{"compound": "HoPdSn", "space_group": "Pnma", "method": "r2SCAN meta-GGA", "mean Bader charge (Ho) [e]": 1.62, "mean Bader charge (Pd) [e]": -1.21, "mean Bader charge (Sn) [e]": -0.41}
{"compound": "Ag2TeSe4", "space_group": "Pbam", "method": "r²SCAN+rVV10", "mean Bader charge (Ag) [e]": 0.37, "mean Bader charge (Te) [e]": 0.65, "mean Bader charge (Se) [e]": -0.35}
{"compound": "HgSnCl2", "space_group": "R-3m", "method": "r²SCAN+rVV10", "mean Bader charge (Hg) [e]": 0.02, "mean Bader charge (Sn) [e]": 1.32, "mean Bader charge (Cl) [e]": -0.67}
{"compound": "Ag5Ga", "space_group": "C2/m", "method": "r2SCAN meta-GGA", "mean Bader charge (Ag) [e]": -0.05, "mean Bader charge (Ga) [e]": 0.25}
{"compound": "V4WFe5", "space_group": "P4/mmm", "method": "r2SCAN meta-GGA", "mean Bader charge (V) [e]": 0.81, "mean Bader charge (W) [e]": 0.05, "mean Bader charge (Fe) [e]": -0.66}
{"compound": "NaSr3SbO6", "space_group": "R-3c", "method": "r2SCAN meta-GGA", "mean Bader charge (Na) [e]": 0.85, "mean Bader charge (Sr) [e]": 1.60, "mean Bader charge (Sb) [e]": 2.93, "mean Bader charge (O) [e]": -1.43}
{"compound": "Cu2O3", "space_group": "Cmmm", "method": "r2SCAN meta-GGA", "mean Bader charge (Cu) [e]": 1.37, "mean Bader charge (O) [e]": -0.91}
{"compound": "BaRh6Sb4", "space_group": "P-6m2", "method": "r2SCAN meta-GGA", "mean Bader charge (Ba) [e]": 1.20, "mean Bader charge (Rh) [e]": -0.42, "mean Bader charge (Sb) [e]": 0.33}
{"compound": "Pa2PuS6", "space_group": "C2/m", "method": "r²SCAN+rVV10", "mean Bader charge (Pa) [e]": 2.30, "mean Bader charge (Pu) [e]": 1.84, "mean Bader charge (S) [e]": -1.07}
{"compound": "NaMoP2O7", "space_group": "P2_1/c", "method": "r²SCAN+U", "mean Bader charge (Na) [e]": 0.91, "mean Bader charge (Mo) [e]": 2.13, "mean Bader charge (P) [e]": 3.89, "mean Bader charge (O) [e]": -1.54}
{"compound": "TiVAu", "space_group": "P4/nmm", "method": "r2SCAN meta-GGA", "mean Bader charge (Ti) [e]": 1.17, "mean Bader charge (V) [e]": -0.13, "mean Bader charge (Au) [e]": -1.05}
{"compound": "Ca5Bi2As", "space_group": "Pnma", "method": "r²SCAN+rVV10", "mean Bader charge (Ca) [e]": 1.33, "mean Bader charge (Bi) [e]": -2.09, "mean Bader charge (As) [e]": -2.15}